DFT results

MACE-MPA-0 (machine-learned potential) run on SrAg3 (P63/mmc, hexagonal) finished: unit cell volume (Z = 2) = 203.3 Å³
DFT (PBEsol) run on B2 MgAg (Pm-3m, cubic) finished: unit cell volume = 35.66 Å³, number of atoms in the cell = 2
r2SCAN+U run on FeZrO4 (P21/c, monoclinic) finished: unit cell volume (24 atoms) = 258.2 Å³
DFT (PBE) run on FeRuNi2 (Fm-3m, cubic) (remark: not the ground state; doubtful) finished: unit cell volume (16 atoms) = 193.1 Å³
MACE-MPA-0 (machine-learned potential) run on Mg4MnO5 (I4/mmm, tetragonal) finished: unit cell volume (20 atoms) = 202.3 Å³
r2SCAN+rVV10 run on Pt6Si (P4/mmm, tetragonal) finished: unit cell volume (7 atoms) = 106.8 Å³
hybrid DFT (HSE06) run on MgAu2Ga (Fm-3m) finished: unit cell volume (16 atoms) = 274.2 Å³
DFT (r2SCAN) run on ScPt2Zn2Ga2 (R-3m, rhombohedral) finished: unit cell volume (hexagonal axes, Z = 3) = 341.5 Å³
DFT (r2SCAN) run on Zr6N5 (C2/m, monoclinic) finished: unit cell volume (22 atoms) = 290.6 Å³, volume per atom = 13.21 Å³
r2SCAN+rVV10 run on Hf2Te (I4/mmm, tetragonal) finished: unit cell volume (Z = 2) = 129.2 Å³
r2SCAN+rVV10 run on Pb2S5 (P1, triclinic) finished: unit cell volume = 171.2 Å³, number of formula units Z = 1
hybrid DFT (HSE06) run on B20 NiSi finished: unit cell volume = 88.91 Å³, number of atoms in the cell = 8